Computed values

antiperovskite Fe3RhN (space group Pm-3m) / DFT-PBEsol / majority-spin plasma energy: 4.3 eV / majority-spin density of states at the Fermi level: 0.54 per eV per atom / λ (majority spin): 0.61 / λ_tr (majority spin): 0.85 / minority-spin plasma energy: 2.9 eV / minority-spin DOS at E_F: 0.62 per eV per atom
CoAl6Ge2 (cobalt aluminum germanide) (space group P-62m) / DFT-r2SCAN / unscreened plasma frequency: 5.0 eV / v_F,rms: 0.93 ×10⁶ m/s / logarithmic average phonon frequency ω_log: 17 meV / Allen–Dynes root-mean-square phonon frequency ω_2: 23 meV / product λ⟨ω²⟩ of electron-phonon coupling strength and mean-square phonon energy: 170 meV² / median phonon energy weighted by α²F(ω)/ω: 17 meV